DFT results

## Se4SrTm2 (Pnma, No. 62)
r²SCAN+rVV10 results
remark: 4f moments left out
net moment: 0.0 μB/atom

## gamma′-Ni3Al (Pm-3m)
r2SCAN results
net moment: 0.2 μB/atom
observed: saturation moment per atom = 0.0575 μB (L12)

## Co3Ni (P6_3/mmc, No. 194), -1.6% [1-100] uniaxial strain
r2SCAN results
net moment: 1.5 μB/atom

## Co3Si (Pm-3m), spins ferromagnetic
HSE06 results
net moment: 1.3 μB/atom

## Tl3LaNp2Se6 (C2/m)
r²SCAN+rVV10 results
net moment: 0.7 μB/atom

## NiRhSn4 (I422, No. 97)
r2SCAN results
net moment: 0.0 μB/atom

## Co2Fe5 (R-3m, No. 166)
r2SCAN results
net moment: 2.5 μB/atom